First-principles data

Within r2SCAN+rVV10, S2 Sr1 Te1 (C2/c) (remark: elastically unstable) is found to have an elastic modulus c$_{44}$ of 4.6 GPa, an elastic modulus c$_{55}$ of 14.3 GPa, an elastic modulus c$_{66}$ of 21.8 GPa, an elastic modulus c$_{15}$ of 12.3 GPa, an elastic modulus c$_{25}$ of 3.6 GPa and an elastic modulus c$_{35}$ of 9.9 GPa.
CoCl3 (C2/m) was studied in r2SCAN+rVV10, where its median optical excitation energy equals 4.059 eV.
Au1 B1 Pt2 (R$\bar{3}$m) was studied in DFT-r2SCAN, where its formation energy equals -0.15 eV per atom.
Within r2SCAN+rVV10, the (11$\bar{2}$6) surface of As3 Se2 (R$\bar{3}$m) (remark: perhaps lowered by a distortion) is found to have a surface energy of 0.26 J/m^2.
YCo2Ga2B (P4/mmm) was studied in r2SCAN + SOC, where its total spin magnetisation (μ₀M_spin) equals 0.24 T.
Within r2SCAN+rVV10, C34H22S4 (C2/m) is found to have a formation energy of 0.08 eV per atom.
A random alloy of PbZr0.25Hf0.75O3 (Pbam) was studied in DFT-r2SCAN, where its mean Zr–O NN distance equals 2.11 Å and its mean Hf–O NN distance equals 2.10 Å.
Within DFT (LDA), Ag2 Au1 Cu3 In3 Y3 (Imm2) (remark: doubtful: it includes the strain energy of another functional's geometry) is found to have an energy of mixing ΔE$_{mix}$ (reference states: YAgCuIn and YAuCuIn, both in space group F$\bar{4}$3m) of -0.062 meV atom⁻¹.
Within r2SCAN+U and HSE06, CaSc2MoO6 (P1) (remark: signs depend on the cell's orientation) is found to have a piezoelectric coefficient d$_{31}$ of -0.2 pC/N, a piezoelectric coefficient d$_{32}$ of 1.1 pC/N, a piezoelectric coefficient d$_{33}$ of -3.0 pC/N, a piezoelectric coefficient d$_{34}$ of -2.3 pC/N, a piezoelectric coefficient d$_{35}$ of 0.5 pC/N and a piezoelectric coefficient d$_{36}$ of -2.0 pC/N.
ZnInGaTe4 (I-4) (at 600 K) was studied in r2SCAN+rVV10, where its cutoff frequency for 50% of the phonon heat transport in 100 nm grains equals 35 cm-1 and its cutoff frequency for 90% of the phonon heat transport in 100 nm grains equals 66 cm-1.
Within PET-OMAD-S (machine-learned potential), ordered Sn$_{0.125}$Si$_{0.875}$ (P3m1) is found to have a direction-averaged lattice contribution to the thermal conductivity at 300 K of 30.70 W m-1 K-1, a κ$_L$ (⊥ c, 300 K) of 39.20 W m-1 K-1, a c-axis lattice thermal conductivity at 300 K of 13.70 W m-1 K-1 and a mean κ$_{lat}$ of the monoisotopic crystal at T = 300 K of 32.74 W m-1 K-1.
Al4 La2 Pt3 Rh1 (P$\bar{4}$m2) was studied in DFT-r2SCAN, where its elastic modulus c$_{11}$ equals 164 GPa, its elastic modulus c$_{12}$ equals 111 GPa, its elastic modulus c$_{13}$ equals 107 GPa, its elastic modulus c$_{33}$ equals 164 GPa, its elastic modulus c$_{44}$ equals 47.6 GPa and its elastic modulus c$_{66}$ equals 27.3 GPa.